Calculated properties

formula & symmetry & functional & result \\
\hline
HfMo & #221 & r²SCAN & unit cell volume 36.24 Å³; number of atoms in the cell 2 \\
CsZnAs & #187 & r²SCAN & unit cell volume (Z = 1) 92.05 Å³; volume per atom 30.68 Å³ \\
TaNi3GeSi3 & #6 & PBE & conventional cell volume (8 atoms) 109.9 Å³; volume per atom 13.73 Å³ \\
MgMn4O4F6 & #1 & r2SCAN+U & cell volume 172.2 Å³; number of atoms in the cell 15 \\
RuPtZnAl & #216 & vdW-DF & cell volume 234.1 Å³; number of atoms in the cell 16 \\
TiSi2-type titanium digermanide & - & rVV10+SOC & unit cell volume 397.9 Å³; number of atoms in the cell 24 \\
BaScZn & #123 & PBEsol & volume of the unit cell (6 atoms) 166.5 Å³; volume per atom 27.74 Å³ \\
PtCu & #129 & PET-MAD-S 1.6 (machine-learned potential) & unit-cell volume (4 atoms) 54.11 Å³; volume per atom 13.53 Å³ \\
C18H12Br4 & #2 & rVV10 & cell volume 425.0 Å³; number of formula units Z 1 \\
Ag2ZrCl6 & #148 & r²SCAN & unit cell volume (hexagonal axes, Z = 3) 685.2 Å³ \\
LaPtPb & #189 & PBE & volume of the conventional unit cell 228.5 Å³; number of atoms in the cell 9 \\
ScTe & P63/mmc & r2SCAN+D3(BJ)-ATM & unit cell volume 200.0 Å³; number of atoms in the cell 8 \\